Computed values

r2SCAN predicts that Na3AgNp3S8 (R-3m) has a net magnetic moment per formula unit of 0.00 μB.

r2SCAN+rVV10 gives Cs2CdSnTe4 (I-42m) a total spin moment of 0.00 μB per formula unit.

r2SCAN gives Y6Ir5Au (Cmmm) a net moment per formula unit of 0.79 μB.

AM05 gives MnCuGa (P-6m2) (remark: another spin order may be lower) a magnetic moment per formula unit of 2.86 μB.

r2SCAN+rVV10 predicts that NaTaKr2F6 (Fm-3m) has a net magnetic moment per formula unit of 0.00 μB.

r2SCAN gives GeV16Si7O56 (R-3) a magnetic moment per formula unit of 0.00 μB.

AM05 gives Rh4Co (C2/m) (remark: another spin order may be lower) a net magnetic moment per formula unit of 1.84 μB.

r2SCAN predicts that Ag2MnO2 (R-3m) has a magnetic moment of 0.00 μB/formula unit.

PBE gives ZrTiW (Imma) a total spin moment of 0.00 μB/formula unit.

r2SCAN predicts that Fe3Co2Pd (P4/mmm) (remark: another spin order may be lower) has a net magnetic moment of 13.06 μB per formula unit.

r2SCAN+rVV10 predicts that Na3TbCl6 (P21/c) (remark: 4f moments left out) has a magnetic moment per formula unit of 0.00 μB.

r2SCAN gives Tl6TeO6 (R-3) a magnetic moment of 0.00 μB per formula unit.

PBE gives LiTlS2 (I-42d) a net moment of 0.00 μB/formula unit.

PBEsol+U gives La2FeScO6 (P4/mmm) (remark: another spin order may be lower) a magnetic moment of 2.43 μB per formula unit.

r2SCAN predicts that K2Cd4MnO4(ClO4)(OH)8 (P-1) has a total magnetic moment of 0.00 μB/formula unit.

PBE gives LuCo4P3 (P4/mmm) a magnetic moment of 0.00 μB per formula unit.

r2SCAN predicts that CaFe2Ge2 (C2/m) has a magnetic moment of 0.00 μB per formula unit.

PBEsol gives CrPd3 (I4/mmm) (remark: other calculations of this phase find no net moment) a magnetic moment per formula unit of 2.65 μB.

LDA gives VPt7 (Fm-3m) (remark: doubtful; another spin order may be lower) a net moment of 1.10 μB per formula unit.

HSE06 gives HfV3O9 (Cc) (remark: the magnetic order is undecided) a total magnetic moment per formula unit of 1.00 μB.

HSE06 gives K2GeSiS4 (Pmn21) a magnetic moment of 0.00 μB per formula unit.

r2SCAN predicts that Cr4Ge3 (C2/m) has a net moment of 0.00 μB/formula unit.

r2SCAN+rVV10 gives Pb2U3Se8 (C2/m) a total magnetic moment of 6.00 μB per formula unit.

r2SCAN predicts that NiGa2O4 (I4/mmm) (remark: another spin order may be lower) has a magnetic moment per formula unit of 1.66 μB.

r2SCAN+rVV10 predicts that Hg3OsF6 (C2/m) has a net magnetic moment of 0.00 μB per formula unit.

PBE gives NdAuPb (P63mc) (remark: another spin order may be lower) a net moment of 3.50 μB/formula unit.

r2SCAN gives TiVCrN3 (P-3m1) (remark: another spin order may be lower) a total spin moment per formula unit of 3.52 μB.

HSE06 gives TaCoPd6 (P-6m2) (remark: another spin order may be lower) a net magnetic moment per formula unit of 2.50 μB.

r2SCAN+rVV10 gives Rb2Ac3AsS4 (P63/mmc) a net magnetic moment per formula unit of 0.00 μB.

r2SCAN gives CaPtGa (P213) a net magnetic moment of 0.00 μB/formula unit.

PBE predicts that Rb2MnSe2 (Ibam) (remark: other calculations of this phase find no net moment) has a magnetic moment of 5.0 μB per formula unit.

HSE06 predicts that NiVSbO6 (Cc) (remark: not the ground state) has a magnetic moment of 2.00 μB per formula unit.